DFT results

r²SCAN+rVV10, for the best-conducting or the mean polarisation predicts that ordered PtGa₀.₅Al₁.₅ (Immm) (remark: above a zero of ε1 at 2.38 eV that is too damped to count) has a lowest plasmon energy for the most conductive or the average polarisation of 17.18 eV.

r²SCAN+rVV10, for the best-conducting or the mean polarisation predicts that HgCa₂N (P6₃/mmc) (remark: above a zero of ε1 at 2.56 eV that is too damped to count) has a lowest plasmon energy for the most conductive or the average polarisation of 10.87 eV.

PBEsol, for the best-conducting or the mean polarisation gives LiIrSb (F-43m) (wavelength: 633, thickness: 10) a lowest plasmon energy for the most conductive or the average polarisation of 3.92 eV.

r²SCAN, for the best-conducting or the mean polarisation gives BaAu2Ga2 (I4/mmm) (remark: above a zero of ε1 at 4.70 eV that is too damped to count) a lowest plasmon energy for the most conductive or the average polarisation of 11.29 eV.

r²SCAN, for the best-conducting or the mean polarisation predicts that Cu₆BaAs₂ (P4/mmm) (remark: above a zero of ε1 at 1.56 eV that is too damped to count) has a lowest plasmon energy for the most conductive or the average polarisation of 12.76 eV.

r²SCAN, for the best-conducting or the mean polarisation predicts that Mo₆CaS₈ (R3̄) (remark: above a zero of ε1 at 0.69 eV that is too damped to count) has a lowest plasmon energy for the most conductive or the average polarisation of 21.27 eV.

r²SCAN, for the best-conducting or the mean polarisation gives AuPtSc₂ (P4/mmm) (remark: above a zero of ε1 at 2.45 eV that is too damped to count) a lowest plasmon energy for the most conductive or the average polarisation of 11.91 eV.

r²SCAN, for the best-conducting or the mean polarisation predicts that Sr2Pd2SiP (P-6m2) (wavelength: 633, thickness: 10) has a lowest plasmon energy for the most conductive or the average polarisation of 3.55 eV.

PBE, for the best-conducting or the mean polarisation gives Pt₂Ca₂Ge (Immm) (wavelength: 633, thickness: 10) a lowest plasmon energy for the most conductive or the average polarisation of 11.48 eV.

PBEsol, for the best-conducting or the mean polarisation gives Pd₂SrSi₂ (I4/mmm) (wavelength: 800, thickness: 10) (remark: above a zero of ε1 at 2.58 eV that is too damped to count) a lowest plasmon energy for the most conductive or the average polarisation of 13.99 eV.

r²SCAN, for the best-conducting or the mean polarisation predicts that O3-NaTiS2 (R-3m) has a lowest plasmon energy for the most conductive or the average polarisation of 1.38 eV.

r²SCAN, for the best-conducting or the mean polarisation predicts that Zr₄C₂S₃ (R3m) has a lowest plasmon energy for the most conductive or the average polarisation of 0.72 eV.